Computed values

PbSnAsBi in R3m by AM05 → conventional cell volume (hexagonal axes, 12 atoms) 413.1 Å³, volume per atom 34.42 Å³
BaCr2RuO6 in C2/m by r²SCAN+U → cell volume V (20 atoms) 283.4 Å³
Mg2Ir12Si7 in P-6, hexagonal by DFT-r2SCAN → unit cell volume 306.0 Å³, number of formula units Z 1
Ga2Al2SbPAs2 in C2, monoclinic by DFT-PBEsol → unit-cell volume 376.6 Å³, number of formula units Z 2
Pt2AgGe in C2/m, monoclinic by DFT-PBEsol → cell volume V 248.7 Å³, number of atoms in the cell 16
B1 LuSe by DFT-r2SCAN → cell volume V 176.1 Å³, number of formula units Z 4
Sc4CoZnAlGa in R3m, rhombohedral by DFT-PBEsol → volume of the conventional unit cell (hexagonal axes) 419.0 Å³, number of formula units Z 3
L12 NbZn3 by DFT-r2SCAN → conventional cell volume (Z = 1) 59.37 Å³